compound; symmetry; method; result
Hf6Y5La2N15; Cm; DFT-r2SCAN; unit cell volume (Z = 2) 770.0 Å³
YbBaF4; I41/amd; DFT-r2SCAN; "unit cell volume 402.7 Å³; number of formula units Z 4"
HgNaSbS4; I-4; MACE-MPA-0 (machine-learned potential); "conventional cell volume 432.5 Å³; number of formula units Z 2"
InBa3O; Pm-3m; BEEF-vdW; "conventional cell volume 170.7 Å³; number of formula units Z 1"
ordered Zn0.25Hg0.75Te; Amm2; Stillinger-Weber (force field); unit-cell volume (16 atoms) 559.8 Å³
AlLaBa2O5; I4/mcm; DFT-HSE06; "volume of the unit cell (Z = 4) 557.6 Å³; volume per atom 15.49 Å³"
HgPbSSe; P4/mmm; PET-OMat-S (machine-learned potential); cell volume (Z = 1) 103.7 Å³
Zn3S2Se; P31m; DFT-PBEsol; "unit cell volume 243.1 Å³; number of formula units Z 2; volume per atom 20.26 Å³"
Sn2Rh3Y; P6mm; SOGGA; conventional cell volume (Z = 1) 114.5 Å³
RhAlW2; Pmm2; DFT-r2SCAN; "volume of the unit cell 59.95 Å³; number of atoms in the cell 4; volume per atom 14.99 Å³"
lanthanum monoantimonide (LaSb); P4/mmm; DFT-r2SCAN; unit cell volume (2 atoms) 61.00 Å³
PbSe2O5; P21/c; DFT-r2SCAN; "volume of the conventional unit cell 510.3 Å³; number of atoms in the cell 32"
Li2LaSi2; P4/mmm; PET-OMAD-S (machine-learned potential); unit cell volume (5 atoms) 97.56 Å³
Al3AsSb2; Imm2; revPBE; "unit cell volume 341.0 Å³; number of atoms in the cell 12"
Cs2SbBr6; Fm-3m; HSEsol; "cell volume V 1257 Å³; number of formula units Z 4"
ordered AlP0.75As0.25; Amm2; DFT (LDA); unit cell volume (16 atoms) 331.4 Å³
GaCuPt2; P4/mmm; DFT-PBEsol; conventional cell volume (4 atoms) 55.14 Å³
Na2TeCl6; R-3; r2SCAN+rVV10; "unit cell volume (hexagonal axes, 27 atoms) 707.1 Å³; volume per atom 26.19 Å³"
AgMoHf2; P4/mmm; SCAN; "volume of the conventional unit cell (4 atoms) 73.72 Å³; volume per atom 18.43 Å³"
GaZn4Pt5; Pmmm; DFT-r2SCAN; "conventional cell volume 142.7 Å³; number of atoms in the cell 10; volume per atom 14.27 Å³"
Bi2SnMg; P4/mmm; DFT-r2SCAN; conventional cell volume (Z = 1) 113.1 Å³
TiTaC2; P-6m2; DFT-r2SCAN; "unit-cell volume (Z = 1) 50.22 Å³; volume per atom 12.56 Å³"
AuLi3Te2; Pn-3m; DFT-r2SCAN; unit cell volume (12 atoms) 279.2 Å³
Zr3CN2; I4/mmm; DFT-PBE; "volume of the conventional unit cell 149.5 Å³; number of formula units Z 2"